formula & space group & observed & theory & result \\
\hline
SrGa₂As₂O₇ & R32 & - & HSE06 & theoretical Eg (direct) 5.53 eV; theoretical electronic band gap Eg with SOC included 5.39 eV; density ρ 4.15 g/cm³; energy above the lowest-energy combination of other phases -5 meV atom⁻¹ \\
C₅H₃CoN₈NaO₂ & C2/c & - & HSE06 & theoretical Eg (direct) 3.16 eV \\
Ba20RhRu11O48 & Pm & - & HSE06 & theoretical Eg (direct) 0.63 eV \\
Ca(H₂PO₂)₂ & C2/c & - & r²SCAN+rVV10 & theoretical Eg (direct) 6.10 eV \\
MgTc₂O₈ & P3̄m1 & - & r²SCAN+rVV10 & theoretical Eg (direct) 3.65 eV \\
ZrOSCl6 & P21/c & - & HSE06 & theoretical Eg (direct) 4.45 eV; theoretical electronic band gap Eg with SOC included 4.45 eV \\
WO₃ & Cmcm & WO3 (P21/c): smallest direct gap 3.5 eV (direct optical gap, photoelectrochemical), band gap 2.7 eV (n-type) & HSE06 & theoretical Eg (direct) 2.87 eV; theoretical electronic band gap Eg with SOC included 2.65 eV; theoretical min. direct gap (incl. SOC) 2.85 eV \\
Y₃Fe₄GaO₁₂ & I4̄2d & - & HSE06 & theoretical Eg (direct) 3.66 eV \\